At the DFT (r2SCAN) level, Ba2InGa4Al3 (P-4m2) shows a volume-normalized absorption cross section of a small nanosphere in water (400–700 nm) of 10 μm²/μm³ and a volume-normalized absorption cross section of a small nanosphere in water (700–1350 nm) of 4.8 μm²/μm³.

At the DFT (r2SCAN) level, rhombohedral YRu<sub>3</sub>Si<sub>7</sub> (R-3c) shows a volume-normalized absorption cross section of a small nanosphere in water (400–700 nm) of 8.9 μm²/μm³ and a volume-normalized absorption cross section of a small nanosphere in water (700–1350 nm) of 7.4 μm²/μm³.

At the r2SCAN+rVV10 level, tetragonal La<sub>5</sub>IrSe<sub>4</sub> (I4/mmm) shows a volume-normalized absorption cross section of a small nanosphere in water (400–700 nm) of 16 μm²/μm³ and a volume-normalized absorption cross section of a small nanosphere in water (700–1350 nm) of 18 μm²/μm³.

According to DFT (r2SCAN), rhombohedral IrPd<sub>2</sub>Sn<sub>4</sub> (R-3m) has a volume-normalized absorption cross section of a small nanosphere in water (400–700 nm) of 14 μm²/μm³ and a volume-normalized absorption cross section of a small nanosphere in water (700–1350 nm) of 5.9 μm²/μm³.

According to r2SCAN+rVV10, monoclinic CsCePdS<sub>3</sub> (P2<sub>1</sub>/m) has a volume-normalized absorption cross section of a small nanosphere in water (400–700 nm) of 11 μm²/μm³ and a volume-normalized absorption cross section of a small nanosphere in water (700–1350 nm) of 5.2 μm²/μm³.

According to DFT (r2SCAN), ScRhSb (F-43m) has a volume-normalized absorption cross section of a small nanosphere in water (400–700 nm) of 7.3 μm²/μm³ and a volume-normalized absorption cross section of a small nanosphere in water (700–1350 nm) of 14 μm²/μm³.

According to DFT (r2SCAN), orthorhombic Y<sub>2</sub>PtAu<sub>3</sub> (Pmm2) has a volume-normalized absorption cross section of a small nanosphere in water (400–700 nm) of 23 μm²/μm³ and a volume-normalized absorption cross section of a small nanosphere in water (700–1350 nm) of 5.9 μm²/μm³.

According to DFT (r2SCAN), monoclinic Sc<sub>5</sub>TiN<sub>6</sub> (C2/m) has a volume-normalized absorption cross section of a small nanosphere in water (400–700 nm) of 6.2 μm²/μm³ and a volume-normalized absorption cross section of a small nanosphere in water (700–1350 nm) of 20 μm²/μm³.

At the DFT (r2SCAN) level, tetragonal Li<sub>2</sub>Pd<sub>2</sub>Cd<sub>2</sub>InSn (P-4m2) shows a volume-normalized absorption cross section of a small nanosphere in water (400–700 nm) of 21 μm²/μm³ and a volume-normalized absorption cross section of a small nanosphere in water (700–1350 nm) of 4.9 μm²/μm³.

At the DFT (r2SCAN) level, tetragonal Ta<sub>3</sub>Mn<sub>4</sub>Ga (P4/mmm) shows a volume-normalized absorption cross section of a small nanosphere in water (400–700 nm) of 9.9 μm²/μm³ and a volume-normalized absorption cross section of a small nanosphere in water (700–1350 nm) of 3.5 μm²/μm³.

According to DFT (r2SCAN), rhombohedral AgZn<sub>2</sub>Al (R-3m) has a volume-normalized absorption cross section of a small nanosphere in water (400–700 nm) of 6.4 μm²/μm³ and a volume-normalized absorption cross section of a small nanosphere in water (700–1350 nm) of 1.9 μm²/μm³.

At the DFT (r2SCAN) level, monoclinic Sc<sub>4</sub>Pt<sub>3</sub>Cu (Pm) shows a volume-normalized absorption cross section of a small nanosphere in water (400–700 nm) of 17 μm²/μm³ and a volume-normalized absorption cross section of a small nanosphere in water (700–1350 nm) of 7.3 μm²/μm³.

According to DFT (r2SCAN), orthorhombic La<sub>4</sub>Rh<sub>3</sub>Pd (Pmm2) has a volume-normalized absorption cross section of a small nanosphere in water (400–700 nm) of 13 μm²/μm³ and a volume-normalized absorption cross section of a small nanosphere in water (700–1350 nm) of 4.4 μm²/μm³.

According to DFT (r2SCAN), monoclinic BaIn<sub>2</sub>Sn (P2<sub>1</sub>/m) has a volume-normalized absorption cross section of a small nanosphere in water (400–700 nm) of 14 μm²/μm³ and a volume-normalized absorption cross section of a small nanosphere in water (700–1350 nm) of 5.2 μm²/μm³.

According to DFT (r2SCAN), cubic TlLu$_3$N (Pm-3m, No. 221) has a volume-normalized absorption cross section of a small nanosphere in water (400–700 nm) of 13 μm²/μm³ and a volume-normalized absorption cross section of a small nanosphere in water (700–1350 nm) of 1.9 μm²/μm³.

At the DFT (r2SCAN) level, Ca2Au17 (R-3m) shows a volume-normalized absorption cross section of a small nanosphere in water (400–700 nm) of 27 μm²/μm³ and a volume-normalized absorption cross section of a small nanosphere in water (700–1350 nm) of 3.4 μm²/μm³.